Within r²SCAN+rVV10, Cl6SeTl2 (Fm-3m) is found to have a mass per unit volume of 4.97 g/cm^3, an energy relative to competing phases of -36 meV/atom and a cohesive energy (E_coh) of 2.58 eV/atom.

Fe6Ge6Sc (P6/mmm) was studied in r2SCAN, where its mass per unit volume equals 7.53 g/cm^3, its energy relative to competing phases equals -26 meV/atom, its cohesive energy (E_coh) equals 4.46 eV/atom and its density of states at the Fermi energy equals 0.41 per eV per atom.

As6Li7Mn5 (C222) was studied in r2SCAN, where its mass per unit volume equals 3.92 g/cm^3, its cohesive energy (E_coh) equals 3.16 eV/atom and its density of states at the Fermi energy equals 0.208 per eV per atom.

O12Si5Ti (I-4m2) was studied in r2SCAN, where its mass per unit volume equals 1.66 g/cm^3 and its cohesive energy (E_coh) equals 6.46 eV/atom.

alpha-H2O4U was studied in r²SCAN+rVV10, where its mass per unit volume equals 6.87 g/cm^3, its energy relative to competing phases equals -8 meV/atom and its cohesive energy (E_coh) equals 5.47 eV/atom. As measured, H2O4U (Cmce) has a density of 6.73 g/cm³ (α).

BaFe2SeTe2 (Amm2) was studied in r2SCAN, where its mass per unit volume equals 5.46 g/cm^3 and its cohesive energy (E_coh) equals 3.95 eV/atom.

Within r2SCAN, BGeLiO4 (I-4) is found to have a mass per unit volume of 3.67 g/cm^3, an energy relative to competing phases of -16 meV/atom and a cohesive energy (E_coh) of 5.55 eV/atom.

FePt5Si (P4/mmm) was studied in r2SCAN, where its mass per unit volume equals 16.70 g/cm^3, its cohesive energy (E_coh) equals 5.90 eV/atom and its density of states at the Fermi energy equals 0.376 per eV per atom.